First-principles data

Calculations on Cs<sub>2</sub>KCr<sub>3</sub>H<sub>12</sub> (Pmna) with r²SCAN yield a volume of the conventional unit cell of 496.4 Å³ and a number of atoms in the cell of 36.
Calculations on AlN (P-6m2) with PBEsol+D3 yield a volume of the conventional unit cell of 17.73 Å³ and a number of atoms in the cell of 2.
With r2SCAN+U, we obtain for U<sub>2</sub>(C<sub>2</sub>O<sub>4</sub>)F<sub>6</sub>·2H<sub>2</sub>O (C2/c) a volume of the conventional unit cell (80 atoms) of 903.2 Å³.
Calculations on Co<sub>2</sub>HfGe<sub>2</sub> (I4/mmm) with r²SCAN yield a volume of the conventional unit cell (Z = 2) of 141.6 Å³ and a volume per atom of 14.16 Å³.
With r²SCAN, we obtain for α-TiCu<sub>4</sub> a volume of the conventional unit cell (Z = 2) of 123.6 Å³ and a volume per atom of 12.36 Å³.
With MACE-MPA-0+D3(BJ) (machine-learned potential), we obtain for Ca<sub>2</sub>TiPtO<sub>6</sub> (C2/m) a volume of the conventional unit cell of 225.7 Å³ and a number of atoms in the cell of 20.
With PBEsol, at 300 K with vibrations, on the crystal relaxed again in that, we obtain for LiLuF<sub>4</sub> (I4<sub>1</sub>/a) a volume of the conventional unit cell of 279.8 Å³, a number of formula units Z of 4 and a volume per atom of 11.66 Å³.
Calculations on ordered Sc<sub>0.75</sub>In<sub>0.25</sub>N (I4/mmm) with SevenNet-0+D3(BJ) (machine-learned potential) yield a volume of the conventional unit cell (16 atoms) of 184.9 Å³.
With r2SCAN+U+rVV10, we obtain for Rb<sub>2</sub>CuVI<sub>6</sub> (C2) a volume of the conventional unit cell of 725.2 Å³ and a number of atoms in the cell of 20.
Calculations on LuAu<sub>4</sub>In (Cmmm) with BLYP yield a volume of the conventional unit cell of 251.6 Å³ and a number of atoms in the cell of 12.
Calculations on Ti2W5 (C2/m) with PBEsol yield a volume of the conventional unit cell of 218.1 Å³ and a number of atoms in the cell of 14.
With LDA, we obtain for MgZn<sub>5</sub>S<sub>2</sub>Se<sub>4</sub> (Cm) a volume of the conventional unit cell of 513.4 Å³ and a number of formula units Z of 2.
Calculations on NbPt<sub>2</sub>Al (P4/mmm) with PBEsol yield a volume of the conventional unit cell (4 atoms) of 60.08 Å³ and a volume per atom of 15.02 Å³.
With SevenNet-l3i5 (machine-learned potential), we obtain for TlCuAl<sub>2</sub>O<sub>4</sub> (P-6m2) a volume of the conventional unit cell (8 atoms) of 94.45 Å³.
With PBEsol, we obtain for MnPt<sub>6</sub>In (P4/mmm) a volume of the conventional unit cell (8 atoms) of 121.6 Å³ and a volume per atom of 15.20 Å³.
Calculations on δ-YH2 (Fm-3m) with r²SCAN yield a volume of the conventional unit cell (Z = 4) of 140.7 Å³.
With r²SCAN, we obtain for Sr<sub>4</sub>CoFeN<sub>4</sub> (P2<sub>1</sub>/m) a volume of the conventional unit cell (80 atoms) of 1470 Å³.
Calculations on NbV2In (P4/mmm) with HSE06 yield a volume of the conventional unit cell of 65.40 Å³ and a number of atoms in the cell of 4.
With PBEsol, we obtain for AuCu<sub>2</sub>Al (F-43m) a volume of the conventional unit cell (Z = 4) of 216.9 Å³.
With r2SCAN+D3(BJ)-ATM, we obtain for Ga<sub>3</sub>PSb<sub>2</sub> (I-4m2) a volume of the conventional unit cell of 305.4 Å³ and a number of atoms in the cell of 12.
Calculations on In5Br3I2 (C2/m) with PBEsol yield a volume of the conventional unit cell (20 atoms) of 719.0 Å³.
Calculations on hcp Tb (P63/mmc) with LAK yield a volume of the conventional unit cell of 69.86 Å³ and a number of atoms in the cell of 2.
Calculations on VWO<sub>4</sub> (P-1) with HSEsol yield a volume of the conventional unit cell of 124.1 Å³ and a number of formula units Z of 2.
Calculations on Cs<sub>6</sub>H<sub>4</sub>IBr (C2/m) with r2SCAN+rVV10 yield a volume of the conventional unit cell (24 atoms) of 899.2 Å³.
Calculations on Ba<sub>2</sub>PdCu (R3m) with r2SCAN+rVV10 yield a volume of the conventional unit cell (hexagonal axes) of 433.8 Å³ and a number of atoms in the cell of 12.
With r²SCAN, we obtain for CaNiZn (Imma) a volume of the conventional unit cell (12 atoms) of 205.3 Å³.
Calculations on PbO<sub>2</sub> (P4<sub>2</sub>/nmc) with HSE06+D3 yield a volume of the conventional unit cell (Z = 2) of 74.94 Å³ and a volume per atom of 12.49 Å³.
Calculations on InAlMgO<sub>4</sub> (R3m) with PBE yield a volume of the conventional unit cell (hexagonal axes, 21 atoms) of 241.9 Å³ and a volume per atom of 11.52 Å³.
Calculations on NiAgSn<sub>8</sub> (C222) with HISS yield a volume of the conventional unit cell of 476.3 Å³ and a number of formula units Z of 2.
With HSE06, we obtain for SrPd<sub>2</sub>CdAl (I-4m2) a volume of the conventional unit cell of 219.0 Å³, a number of atoms in the cell of 10 and a volume per atom of 21.90 Å³.
With r²SCAN, we obtain for Hf<sub>2</sub>ZrGe<sub>2</sub> (P4/mbm) a volume of the conventional unit cell (20 atoms) of 380.2 Å³.
With SevenNet-l3i5 (machine-learned potential), we obtain for HfNbO6Sr2 (I4/m, #87) a volume of the conventional unit cell (Z = 2) of 274.6 Å³.